First-principles data

compound	space group	method	result
RbEuGaTe3	Cmcm	r2SCAN+rVV10	sizes of spin moments (with spin-orbit coupling, Eu) 6.78 μB
AuGdEuTe<sub>3</sub>	P2<sub>1</sub>/m	r2SCAN+rVV10	sizes of spin moments (with spin-orbit coupling, Eu) 6.83 μB; sizes of spin moments (with spin-orbit coupling, Gd) 7.01 μB; net spin moment (with spin-orbit coupling) 13.94 μB per formula unit
TaU<sub>2</sub>Na<sub>3</sub>N<sub>6</sub>	C2/m	r2SCAN meta-GGA	sizes of spin moments (with spin-orbit coupling, U) 0.82 μB
CrAuS4	P2/m	r2SCAN meta-GGA	sizes of spin moments (with spin-orbit coupling, Cr) 2.73 μB
GaIrFe<sub>2</sub>	P4/mmm	r2SCAN meta-GGA	sizes of spin moments (with spin-orbit coupling, Fe) 2.97 μB; sizes of spin moments (with spin-orbit coupling, Ir) 0.41 μB; net spin moment (with spin-orbit coupling) 6.08 μB per formula unit
HfCr<sub>2</sub>MnS<sub>6</sub>	R3	r2SCAN meta-GGA	sizes of spin moments (with spin-orbit coupling, Mn) 4.18 μB; sizes of spin moments (with spin-orbit coupling, Cr) 2.70 μB; net spin moment (with spin-orbit coupling) 1.00 μB per formula unit
HgNp(PO4)2	C2/m	r2SCAN meta-GGA	sizes of spin moments (with spin-orbit coupling, Np) 2.47 μB
PuCaCs<sub>2</sub>Cl<sub>6</sub>	Fm-3m	r2SCAN+rVV10	sizes of spin moments (with spin-orbit coupling, Pu) 5.22 μB; net spin moment (with spin-orbit coupling) 5.86 μB per formula unit
TaMnNiPt	Pmmm	r2SCAN meta-GGA	sizes of spin moments (with spin-orbit coupling, Ta) 0.56 μB; sizes of spin moments (with spin-orbit coupling, Mn) 2.80 μB; net spin moment (with spin-orbit coupling) 1.95 μB per formula unit
TaCrSr<sub>2</sub>O<sub>6</sub>	I4/m	r2SCAN+U	sizes of spin moments (with spin-orbit coupling, Cr) 2.38 μB
TaCrRa<sub>2</sub>O<sub>6</sub>	Fm-3m	r2SCAN+U	sizes of spin moments (with spin-orbit coupling, Cr) 2.49 μB
Co<sub>8</sub>NbHf<sub>2</sub>Sc	R3m	r2SCAN meta-GGA	sizes of spin moments (with spin-orbit coupling, Sc) 0.29 μB; sizes of spin moments (with spin-orbit coupling, Hf) 0.27 μB; sizes of spin moments (with spin-orbit coupling, Nb) 0.28 μB; sizes of spin moments (with spin-orbit coupling, Co) 1.39 μB; net spin moment (with spin-orbit coupling) 8.58 μB per formula unit
PtBa<sub>3</sub>O<sub>5</sub>	P4/mbm	r2SCAN meta-GGA	sizes of spin moments (with spin-orbit coupling, Pt) 0.54 μB; sizes of spin moments (with spin-orbit coupling, O) 0.20 μB; net spin moment (with spin-orbit coupling) 1.80 μB per formula unit
PuNaO<sub>4</sub>	P2<sub>1</sub>/c	r2SCAN meta-GGA	sizes of spin moments (with spin-orbit coupling, Pu) 0.88 μB
NpBaLi<sub>2</sub>F<sub>8</sub>	C2	r2SCAN meta-GGA	sizes of spin moments (with spin-orbit coupling, Np) 2.48 μB; net spin moment (with spin-orbit coupling) 2.87 μB per formula unit
Hf3Zr3MnSn2	P-62m	r2SCAN meta-GGA	sizes of spin moments (with spin-orbit coupling, Mn) 2.77 μB; net spin moment (with spin-orbit coupling) 2.80 μB per formula unit
HgNaRb<sub>2</sub>F<sub>6</sub>	I4/mmm	r2SCAN meta-GGA	sizes of spin moments (with spin-orbit coupling, Hg) 0.35 μB; net spin moment (with spin-orbit coupling) 0.99 μB per formula unit
Al<sub>3</sub>IrZr<sub>2</sub>	P6<sub>3</sub>/mmc	r2SCAN meta-GGA	sizes of spin moments (with spin-orbit coupling, Zr) 0.38 μB; sizes of spin moments (with spin-orbit coupling, Ir) 0.14 μB; net spin moment (with spin-orbit coupling) 1.41 μB per formula unit
PtNiZnO<sub>4</sub>	Imma	r2SCAN+U	sizes of spin moments (with spin-orbit coupling, Ni) 1.68 μB
ULiNaI<sub>6</sub>	P-31c	r2SCAN+U	sizes of spin moments (with spin-orbit coupling, U) 1.98 μB
EuYTl2	P4/mmm	r2SCAN meta-GGA	sizes of spin moments (with spin-orbit coupling, Eu) 6.90 μB; net spin moment (with spin-orbit coupling) 7.00 μB per formula unit
VCeOTe<sub>2</sub>	C2/m	r2SCAN meta-GGA	sizes of spin moments (with spin-orbit coupling, Ce) 0.79 μB; net spin moment (with spin-orbit coupling) 3.17 μB per formula unit
IrNi<sub>2</sub>YB	P4/mmm	r2SCAN meta-GGA	sizes of spin moments (with spin-orbit coupling, Ni) 0.36 μB
MnHfB<sub>4</sub>	Pbam	r2SCAN meta-GGA	sizes of spin moments (with spin-orbit coupling, Mn) 1.64 μB
PuSc<sub>2</sub>MnO<sub>8</sub>	Cmmm	r2SCAN meta-GGA	sizes of spin moments (with spin-orbit coupling, Mn) 2.49 μB; sizes of spin moments (with spin-orbit coupling, Pu) 1.99 μB; net spin moment (with spin-orbit coupling) 4.89 μB per formula unit
CrBaTeO<sub>6</sub>	C2	r2SCAN meta-GGA	sizes of spin moments (with spin-orbit coupling, Cr) 1.64 μB
IrMgBiO<sub>6</sub>	P-31c	r2SCAN meta-GGA	sizes of spin moments (with spin-orbit coupling, Ir) 0.73 μB
CoPbCa<sub>2</sub>Cl<sub>8</sub>	P2/m	r2SCAN+U+rVV10	sizes of spin moments (with spin-orbit coupling, Co) 2.70 μB
Mn2GeTe4	Pnma	r2SCAN+rVV10	sizes of spin moments (with spin-orbit coupling, Mn) 4.36 μB
PaScLi<sub>2</sub>Te<sub>4</sub>	P2/m	r2SCAN+rVV10	sizes of spin moments (with spin-orbit coupling, Sc) 0.22 μB; sizes of spin moments (with spin-orbit coupling, Pa) 1.15 μB
SnMnSe<sub>4</sub>	C2/m	r2SCAN+rVV10	sizes of spin moments (with spin-orbit coupling, Mn) 3.35 μB; net spin moment (with spin-orbit coupling) 2.96 μB per formula unit
CrCmS<sub>3</sub>	Pnma	r2SCAN meta-GGA	sizes of spin moments (with spin-orbit coupling, Cr) 2.69 μB; sizes of spin moments (with spin-orbit coupling, Cm) 6.58 μB